First-principles data

Crystal & Symmetry & Functional & Result \\
\hline
tetragonal LaLuN2 & P4/mmm & AM05 & volume of the unit cell (4 atoms) 63.68 Å³ \\
HfZrWC & P-6m2 & PET-OMat-S (machine-learned potential) & volume of the unit cell 132.0 Å³; number of atoms in the cell 8 \\
tetragonal TlCl (thallium chloride) & I41/amd & r²SCAN+rVV10 & volume of the unit cell (Z = 8) 475.5 Å³ \\
rhombohedral PAt3 & R-3 & rev-vdW-DF2 & volume of the unit cell (hexagonal axes, Z = 6) 901.8 Å³ \\
CsCl-type PdAl & - & r²SCAN & volume of the unit cell 28.43 Å³; number of atoms in the cell 2 \\
triclinic Na2Cu2NpTe4 & P-1 & r²SCAN+rVV10 & volume of the unit cell (9 atoms) 243.6 Å³ \\
rhombohedral Ra3Pr2O6 & R3 & r²SCAN & volume of the unit cell (hexagonal axes, Z = 3) 704.9 Å³ \\
rhombohedral Al(OH)3 (aluminum hydroxide) & R3c & r²SCAN+U+rVV10 & volume of the unit cell (hexagonal axes) 283.5 Å³; number of atoms in the cell 42 \\